Calculated properties

formula, symmetry, system, method, remark, result
Sc₉HfIn₂, No. 123, -, r²SCAN, -, m(Hf) 0.17 μ_B; m(In) -0.06 μ_B
PaPuGe₂O₈, No. 119, -, r²SCAN, -, ΔE_f -2.79 eV/atom
LaIrAl₄, No. 63, -, r²SCAN, -, g(E_F) 0.33 per eV per atom
Cs2NaTl3Cl6, C2/m, -, r2SCAN+rVV10, -, calculated band-gap energy 3.70 eV
Sr₂GaGeN, No. 11, -, r²SCAN, -, bulk modulus B_0 53 GPa
CoGa2Al6, P-62m, "(10-10) surface, 17.8 Å film", LDA, -, electronic DOS in a window of about ±0.2 eV centered on the Fermi energy 0.329 states/eV per atom
C₁₀H₁₀N₂O₄, No. 2, -, r2SCAN+rVV10 shifted to the HSE06 gap, -, n(0) 1.73; electronic dielectric constant 3.01; refractive index at 589 nm 1.79; double refraction at long wavelengths 0.431; birefringence Δn at 589 nm 0.501; Abbe number V_d 18
Sc₃CuO, No. 63, under uniaxial strain of -1% in the [100] direction, r²SCAN, -, longest Sc–neighbour distance in the first coordination sphere 2.268 Å; mean transverse strain ε_trans 0.290 %
amorphous Ti2Y2O7 on Ge7Sn, -, -, r2SCAN with hybrid band edges, a learned potential made the glass; this method failed its lab check, ΔE_c (insulator minus the semiconductor) 2.305 eV; ΔE_v (barrier for holes from the semiconductor into the insulator) 2.897 eV
ZrBi₂, No. 12, -, r2SCAN+rVV10, -, reflectance at 450 nm 52 %; reflectance at 550 nm 50 %; reflectance at 633 nm 49 %; reflectance at 650 nm 50 %
InTiF₄, No. 15, -, r2SCAN+U, -, stiffness coefficient c46 -3.8 GPa
Pb2SbBr, R-3m, -, r2SCAN+rVV10, -, 400–700 nm absorption cross section per volume of a sphere in water in the small-particle limit 7.4 μm²/μm³; 700–1350 nm absorption cross section per volume of a sphere in water in the small-particle limit 1.6 μm²/μm³
C₁₆H₁₂Cl₂CoN₈, No. 2, -, r2SCAN+rVV10, -, m(Co) 2.57 μ_B
hexagonal BN (0001) with a rhombohedral MoS₂ (0001) overlayer, -, -, r2SCAN+rVV10, -, work of interfacial separation 0.34 J m-2; smallest cross-interface atomic separation 3.37 Å; interfacial dipole 0.24 eV
Ba3SrNb2O9, P-3m1, +3% uniaxial strain along [11-20], LDA, -, calculated band-gap energy 2.81 eV
PaSb₂, No. 129, -, r2SCAN+rVV10, -, magnetization M 0.00 μB/atom
Ba₂GeSb₂, No. 12, -, r2SCAN+rVV10, -, "lightness in the CIE L*a*b* color space 71; a* value 0.00; b* value 1; CIE 1976 a,b chroma 1"
Y₃Bi₂Te, No. 164, -, r2SCAN+rVV10, -, partial DOS of Y 4d states at E_F per eV and Y atom 0.49; partial DOS of Bi 6s states at E_F per eV and Bi atom 0.003; partial DOS of Bi 6p states at E_F per eV and Bi atom 0.082; partial DOS of Te 5s states at E_F per eV and Te atom 0.005; partial DOS of Te 5p states at E_F per eV and Te atom 0.055
CuGaTeS, Cc, electrons, HSE06 with spin–orbit coupling, -, maximum PF/τ at 300 K 5.9 ×10¹⁰ W/(m K² s); maximum PF/τ at 600 K 24 ×10¹⁰ W/(m K² s); maximum PF/τ at 900 K 46 ×10¹⁰ W/(m K² s)
TlBa2LaCu2O7, Pmm2, -, r2SCAN+U, -, distance to the convex hull 0.0 meV atom⁻¹; ρ_calc 7.30 g/cm^3; SOC-corrected formation energy -2.107 eV/atom
Hg₃BeTe₄, No. 215, -, r2SCAN+rVV10, -, ω_max 407 cm⁻¹; frequency of the highest longitudinal optical (LO) mode at the Γ point 404 cm⁻¹; average phonon frequency ⟨ω⟩ 126 cm⁻¹; Debye temperature from the mean lattice vibrational frequency 242 K; maximum phonon gap 231 cm⁻¹; zero-point energy (ZPE) 23.5 meV atom⁻¹
LaGaTeO₆, No. 163, -, r²SCAN, -, "frequency of the strongest IR mode 496 cm⁻¹; absolute infrared intensity of the most intense band 1768 km/mol; total infrared absorption intensity 6740 km/mol; ω_LO,max 739 cm⁻¹"
Li2BaCd2Ge2, R-3m, holes, HSE06 with spin–orbit coupling, -, Seebeck coefficient at 600 K and a carrier concentration of 1e+18 cm⁻³ -19 μV/K; Seebeck coefficient at 600 K and a carrier concentration of 1e+19 cm⁻³ -19 μV/K; Seebeck coefficient at 600 K and a carrier concentration of 1e+20 cm⁻³ -18 μV/K
Hf₂NbNi₄Ge₄, No. 71, -, r²SCAN, -, ΔE_f -0.59 eV/atom